## MgTiF<sub>6</sub> in Fm-3m, #225, on the lattice of MgZrF6
HSE06+BSE results
E<sub>B</sub> of the lowest-lying direct exciton: 3.731 eV
first bright exciton energy E<sub>X</sub>: 4.224 eV
index of refraction at 589 nm (excitons included): 1.557

## GaAl<sub>2</sub>Te<sub>3</sub> in C2/m, #12
r²SCAN + SOC results
intrinsic thermopower at 900 K with a scattering rate proportional to the density of states: 61 μV K⁻¹

## BaCuTe<sub>2</sub>O<sub>7</sub> in Ama2, #40, neutral vacant Te site (VTe), site 4b at 0.25 0.43 0.24, Te-rich
r²SCAN results
formation energy without structural relaxation: 8.51 eV
change in total magnetization: 2 Bohr magnetons

## Fd-3m Bi<sub>2</sub>Ru<sub>2</sub>O<sub>7</sub>(110) covered by Im-3m Cs(110)
r²SCAN+rVV10 results
shortest interfacial contact distance: 2.70 Å

## Ti<sub>4</sub>SnN<sub>3</sub> in P6<sub>3</sub>/mmc, #194
r²SCAN results
incompressibility: 207 GPa

## RuTiTaO<sub>6</sub> in P4<sub>2</sub>nm, #102
PBEsol+DMFT results
largest screened d-shell local moment in the paramagnetic phase: 0.909 Bohr magnetons
largest instantaneous d-shell magnetic moment: 1.406 Bohr magnetons

## NbAl<sub>4</sub> in R-3m, #166
MS1 results
density of electronic states g(E) within roughly 0.2 eV on either side of the Fermi level: 0.502 states/eV per atom

## Sr<sub>2</sub>LaF<sub>7</sub> in P3m1, #156
r²SCAN results
G-modulus: 30.0 GPa
Young's modulus E: 80.7 GPa
Poisson ratio: 0.35
density: 5.01 g/cc
B: 87.2 GPa
universal elastic anisotropy (A<sub>U</sub>): 1.3

## HfZrO4 in Pc, Ga on Hf's site next to Ti on Hf's site, an ordered alloy
HSE06 results
remark: some electrons of Ga_Hf–Ti_Hf(-4) may be the host's own; the host may rearrange around Ga_Hf–Ti_Hf(-4)
transition level (3−/4−) above E<sub>v</sub>: 5.54 eV
transition level (3−/4−) below E<sub>c</sub>: 0.05 eV

## WRu<sub>7</sub> in P-6m2, #187
r²SCAN results
average volume per atom: 13.8 Å^3/atom

## Y<sub>6</sub>ZrO<sub>12</sub> in R-3, #148, (21-31) face, terminated by 3 O, with O beneath, from the bulk band edges
HSE06 results
VBM depth below vacuum: 6.35 eV

## Sc<sub>3</sub>AlSi<sub>2</sub> in Immm, #71, +3.38% shear strain between [100] and [010]
r²SCAN results
lowest zone-centre optic mode frequency (negative when imaginary): 152.0 1/cm

## BaAu<sub>3</sub>Ga in I4mm, #107
optB86b-vdW results
density of electronic states g(E) within roughly 0.2 eV on either side of the Fermi level: 0.447 states/eV per atom

## Hf2Sn in I4/mcm, As substituting for Sn, 1 in 8
r²SCAN results
unit-cell parameter a: 6.816 Å
unit-cell parameter c: 5.580 Å
average bond length at the dopant site (10 nearest neighbors): 2.850 Å
relative change in volume per atom: -1.724 %

## RbKN4 in C2/m, (010) surface, 6.7 Å film
r²SCAN+SOC results
calculated band-gap energy: 0.00 eV

## CuSc<sub>4</sub>MnSe<sub>8</sub> in R3m, #160
HSE06 results
average volume per atom: 24.1 Å^3/atom